Calculated properties

According to r2SCAN with HSE06 band edges, the B vacancy (V$_{\mathrm{B}}$) in Ga$_{7}$BN$_{8}$ (Cm) has a trap level E$_{t}$ − E$_{v}$ (3−/2−) of 2.11 eV and a trap depth E$_{c}$ − E$_{t}$ (3−/2−) of 1.28 eV. At the r2SCAN level, Pd$_{4}$Au$_{3}$Al$_{2}$ (C2/m) shows a colour parameter L* of 81, a CIELAB a* (+ red, − green) of 0.00, a yellowness (b*) of 9 and a CIELAB chroma C* of 9. At the r2SCAN level, SrCaZn$_{2}$F$_{8}$ (I$\bar{4}$) (remark: signs depend on the cell's orientation) shows a piezoelectric coefficient e14 of -0.08 C m⁻², a piezoelectric coefficient e15 of -0.17 C m⁻², a piezoelectric coefficient e31 of -0.05 C m⁻² and a piezoelectric coefficient e36 of -0.07 C m⁻². According to r2SCAN+rVV10, a Tl(0001)/wurtzite-type ZnO(11$\bar{2}$0) stack (remark: this method failed a lab check: a work of adhesion's change between two substrates) has a work of separation (WoS) of 0.79 J m-2, a work of adhesion (lesser of the work of separation and twice the metal surface energy) of 0.79 J m-2 and a θ$_{c}$ of 46 deg. At the r2SCAN+rVV10 level, RbNdMnTe$_{3}$ (Cmcm) shows an a-axis hole mass m$_{h}$,a of 0.67 m_e, a b-axis hole effective mass of 1.3 m_e and a c-axis hole effective mass of 4.9 m_e. According to r2SCAN+rVV10 shifted to the HSE06 gap, β-BiI has a refractive index at 589 nm normal to the bc plane of 3.64, a refractive index along the b axis at 589 nm of 3.85 and a RI at 589 nm (along c) of 3.93. According to r2SCAN, Rb$_{2}$Cu$_{3}$F$_{8}$ (C2/m) has a magnetic moment of 0.00 μ_B/atom. At the r2SCAN+U level, CrGeSbO$_{6}$ (P4$_{2}$nm) shows a magnetic moment of 0.00 μ_B/atom. At the r2SCAN level, Ca$_{6}$ScS$_{8}$ (Fm$\bar{3}$m) shows a DOS at the Fermi level of 0.52 per eV per atom. At the r2SCAN level, Zn$_{3}$GeTe$_{2}$F$_{6}$ (C2) shows a distance between the nearest germanium and fluorine atoms of 1.77 Å, a distance between the nearest zinc and fluorine atoms of 2.01 Å and a distance between the nearest zinc and tellurium atoms of 2.58 Å. According to r2SCAN+U+rVV10, MnSn2F6 (C2/c) has an E$_{hull}$ of 57 meV atom⁻¹, a mass density of 4.45 g/cm^3 and a formation energy with SOC of -2.534 eV/atom. According to r2SCAN, InGa$_{3}$N$_{4}$ (Pmm2) (16 GPa) has a largest Ga–ligand distance in the first coordination shell of 1.932 Å and a change in cell volume of -7.321 %. According to HSE06, Al on Si's site in LiSi2N3 (Cmc21) (remark: further charges may be stable) has an acceptor ionization energy (−/0) of 0.90 eV and a trap depth E$_{c}$ − E$_{t}$ (−/0) of 5.60 eV. According to r2SCAN, CrNb$_{3}$S$_{6}$ (P6$_{3}$22) has a site-resolved magnetic moment (Cr) of 2.84 μB. At the r2SCAN level, SrRh2(P2O7)2 (P-1) (at 300 K) shows a third- to second-order force ratio F$_{3}$/F$_{2}$ in percent at classical thermal displacements of 13, a percentage share of four-phonon interactions in the scattering of heat-conducting phonons of 18 and a 100 × κ$_{C}$/(κ$_{P}$ + κ$_{C}$) of 12. At the r2SCAN+rVV10 shifted to the HSE06 gap level, C2H2CuN3 (P-1) shows a long-wavelength refractive index of 1.88, an electronic contribution to the dielectric constant of 3.52, a 589 nm refractive index of 1.93, a zero-frequency electronic birefringence Δn(0) of 0.330, a birefringence at 589 nm of 0.351 and an Abbe's number of 24.